DFT results

formula & symmetry & method & result \\
\hline
Zn4TeSe2S & P-42m & DFT-PBEsol & unit-cell volume 183.1 Å³; number of atoms in the cell 8; volume per atom 22.89 Å³ \\
Y2N & R-3m & PBEsol+U & volume of the unit cell (hexagonal axes, 9 atoms) 182.6 Å³ \\